zinc-blende BP [F-43m], bands: hse06, direction: fastest, kelvin: 300, field: 100, length: 50 / ensemble Monte Carlo (on r2SCAN's valleys corrected by HSE06) / electron mobility parallel to the electric field (Monte Carlo): 1800 cm²/(V s)
2H-tin(IV) sulfide [P-3m1], bands: hse06, direction: fastest, kelvin: 300, field: 100, length: 50 / ensemble Monte Carlo (on r2SCAN's valleys corrected by HSE06) / electron mobility parallel to the electric field (Monte Carlo): 96 cm²/(V s)